Within r2SCAN, AuCu4Th (space group F-43m, cubic) is found to have a states at the Fermi level per eV per atom of its element (Th 6d) of 0.72, a states at the Fermi level per eV per atom of its element (Th 5f) of 0.35, a states at the Fermi level per eV per atom of its element (Cu 3d) of 0.13 and a states at the Fermi level per eV per atom of its element (Au 5d) of 0.049.

Within r2SCAN, Au8SnZn2 (space group C2/m, monoclinic) is found to have a states at the Fermi level per eV per atom of its element (Au 5d) of 0.082, a states at the Fermi level per eV per atom of its element (Zn 3d) of 0.005, a states at the Fermi level per eV per atom of its element (Sn 5s) of 0.073 and a states at the Fermi level per eV per atom of its element (Sn 5p) of 0.65.

As2BaFeRh (space group I-4m2, tetragonal) was studied in r2SCAN, where its states at the Fermi level per eV per atom of its element (Ba 5d) equals 0.40, its states at the Fermi level per eV per atom of its element (Fe 3d) equals 1.24, its states at the Fermi level per eV per atom of its element (Rh 4d) equals 0.95, its states at the Fermi level per eV per atom of its element (As 4s) equals 0.024 and its states at the Fermi level per eV per atom of its element (As 4p) equals 0.38.

Within r2SCAN, Cr2V3W6 (space group C2/m, monoclinic) is found to have a states at the Fermi level per eV per atom of its element (V 3d) of 0.50, a states at the Fermi level per eV per atom of its element (W 5d) of 0.25 and a states at the Fermi level per eV per atom of its element (Cr 3d) of 0.30.

Within r²SCAN+rVV10, Bi2Mg (space group C2/m, monoclinic) is found to have a states at the Fermi level per eV per atom of its element (Bi 6s) of 0.024 and a states at the Fermi level per eV per atom of its element (Bi 6p) of 0.49.

Within r2SCAN, Al3PRu4 (space group Pmmm, orthorhombic) is found to have a states at the Fermi level per eV per atom of its element (Ru 4d) of 0.72, a states at the Fermi level per eV per atom of its element (Al 3p) of 0.11 and a states at the Fermi level per eV per atom of its element (P 3p) of 0.097.

Within r2SCAN, Ga2Mg8Rh (space group C2/m, monoclinic) is found to have a states at the Fermi level per eV per atom of its element (Rh 4d) of 0.21, a states at the Fermi level per eV per atom of its element (Ga 4s) of 0.039 and a states at the Fermi level per eV per atom of its element (Ga 4p) of 0.66.

Within r2SCAN, Ca4HfN8Ta3 (space group R-3m, rhombohedral) is found to have a states at the Fermi level per eV per atom of its element (Ca 3d) of 0.17, a states at the Fermi level per eV per atom of its element (Hf 5d) of 0.30, a states at the Fermi level per eV per atom of its element (Ta 5d) of 0.72 and a states at the Fermi level per eV per atom of its element (N 2p) of 0.11.

GaNY2Zr (space group P4/mmm, tetragonal) was studied in r2SCAN, where its states at the Fermi level per eV per atom of its element (Y 4d) equals 0.49, its states at the Fermi level per eV per atom of its element (Zr 4d) equals 0.75, its states at the Fermi level per eV per atom of its element (Ga 4s) equals 0.006, its states at the Fermi level per eV per atom of its element (Ga 4p) equals 0.047 and its states at the Fermi level per eV per atom of its element (N 2p) equals 0.044.

Cu3Mg3Y (space group P63/m, hexagonal) was studied in r2SCAN, where its states at the Fermi level per eV per atom of its element (Y 4d) equals 1.03 and its states at the Fermi level per eV per atom of its element (Cu 3d) equals 0.063.

B2BaLaO6 (space group C2/c, monoclinic) was studied in r2SCAN, where its states at the Fermi level per eV per atom of its element (Ba 5d) equals 0.063, its states at the Fermi level per eV per atom of its element (La 5d) equals 0.080, its states at the Fermi level per eV per atom of its element (La 4f) equals 0.042, its states at the Fermi level per eV per atom of its element (B 2p) equals 0.003 and its states at the Fermi level per eV per atom of its element (O 2p) equals 0.51.

Ba2InSn7 (space group P-4m2, tetragonal) was studied in r2SCAN, where its states at the Fermi level per eV per atom of its element (Ba 5d) equals 0.34, its states at the Fermi level per eV per atom of its element (In 5s) equals 0.093, its states at the Fermi level per eV per atom of its element (In 5p) equals 0.36, its states at the Fermi level per eV per atom of its element (Sn 5s) equals 0.10 and its states at the Fermi level per eV per atom of its element (Sn 5p) equals 0.29.

Within r2SCAN, LaMgZn4 (space group P6/mmm, hexagonal) is found to have a states at the Fermi level per eV per atom of its element (La 5d) of 1.83, a states at the Fermi level per eV per atom of its element (La 4f) of 0.087 and a states at the Fermi level per eV per atom of its element (Zn 3d) of 0.010.

Within r2SCAN, Ag2AlCuY4 (space group R-3m, rhombohedral) is found to have a states at the Fermi level per eV per atom of its element (Y 4d) of 0.88, a states at the Fermi level per eV per atom of its element (Cu 3d) of 0.070, a states at the Fermi level per eV per atom of its element (Ag 4d) of 0.082 and a states at the Fermi level per eV per atom of its element (Al 3p) of 0.51.

Mo2NiPd6 (space group Fmmm, orthorhombic) was studied in r2SCAN, where its states at the Fermi level per eV per atom of its element (Mo 4d) equals 1.33, its states at the Fermi level per eV per atom of its element (Ni 3d) equals 1.19 and its states at the Fermi level per eV per atom of its element (Pd 4d) equals 0.47.

GePSe2Y4 (space group P2/m, monoclinic) was studied in r2SCAN, where its states at the Fermi level per eV per atom of its element (Y 4d) equals 0.36, its states at the Fermi level per eV per atom of its element (Ge 4s) equals 0.002, its states at the Fermi level per eV per atom of its element (Ge 4p) equals 0.095, its states at the Fermi level per eV per atom of its element (P 3p) equals 0.050 and its states at the Fermi level per eV per atom of its element (Se 4p) equals 0.051.

Within r2SCAN, Co2Ga3Hf (space group P6/mmm, hexagonal) is found to have a states at the Fermi level per eV per atom of its element (Hf 5d) of 0.30, a states at the Fermi level per eV per atom of its element (Co 3d) of 0.65, a states at the Fermi level per eV per atom of its element (Ga 4s) of 0.002 and a states at the Fermi level per eV per atom of its element (Ga 4p) of 0.12.

Within r2SCAN, Ba3Ge2Sn4 (space group C2/m, monoclinic) is found to have a states at the Fermi level per eV per atom of its element (Ba 5d) of 0.030, a states at the Fermi level per eV per atom of its element (Sn 5s) of 0.005, a states at the Fermi level per eV per atom of its element (Sn 5p) of 0.019, a states at the Fermi level per eV per atom of its element (Ge 4s) of 0.009 and a states at the Fermi level per eV per atom of its element (Ge 4p) of 0.025.

Within r2SCAN, Ir2RhSi2 (space group P-3m1, trigonal) is found to have a states at the Fermi level per eV per atom of its element (Rh 4d) of 0.17, a states at the Fermi level per eV per atom of its element (Ir 5d) of 0.23 and a states at the Fermi level per eV per atom of its element (Si 3p) of 0.078.

Sr3Rh2Cu (space group R-3c) was studied in r2SCAN, where its states at the Fermi level per eV per atom of its element (Sr 4d) equals 0.31, its states at the Fermi level per eV per atom of its element (Rh 4d) equals 0.92 and its states at the Fermi level per eV per atom of its element (Cu 3d) equals 0.26.

Within r2SCAN, CmFeC2 (space group Amm2, orthorhombic) is found to have a states at the Fermi level per eV per atom of its element (Cm 6d) of 0.072, a states at the Fermi level per eV per atom of its element (Cm 5f) of 0.022, a states at the Fermi level per eV per atom of its element (Fe 3d) of 0.23 and a states at the Fermi level per eV per atom of its element (C 2p) of 0.027.

Sr2Au5Ga4 (space group Fmmm) was studied in r2SCAN, where its states at the Fermi level per eV per atom of its element (Sr 4d) equals 0.51, its states at the Fermi level per eV per atom of its element (Au 5d) equals 0.086, its states at the Fermi level per eV per atom of its element (Ga 4s) equals 0.068 and its states at the Fermi level per eV per atom of its element (Ga 4p) equals 0.45.

SrCaPdAu (space group Amm2) was studied in r2SCAN, where its states at the Fermi level per eV per atom of its element (Sr 4d) equals 0.41, its states at the Fermi level per eV per atom of its element (Ca 3d) equals 0.30, its states at the Fermi level per eV per atom of its element (Pd 4d) equals 0.090 and its states at the Fermi level per eV per atom of its element (Au 5d) equals 0.032.

Within r2SCAN, Pt2SiTi (space group Cmcm, orthorhombic) is found to have a states at the Fermi level per eV per atom of its element (Pt 5d) of 0.27, a states at the Fermi level per eV per atom of its element (Ti 3d) of 1.12 and a states at the Fermi level per eV per atom of its element (Si 3p) of 0.23.